Simulation summary

With PBEsol, harmonic, we obtain for CsBaAs in P4/nmm (element: Ba) a frequency of the lowest optical phonon at the zone's centre by PBEsol (negative if imaginary) of 21 cm⁻¹, a highest phonon at Γ without the LO shift by PBEsol of 124 cm⁻¹, a lowest phonon among the waves that double the cell (negative if imaginary) by PBEsol of -12 cm⁻¹, a most imaginary phonon (negative, or 0 if there is none) by PBEsol of -12 cm⁻¹ and a top of the phonon spectrum by PBEsol of 150 cm⁻¹.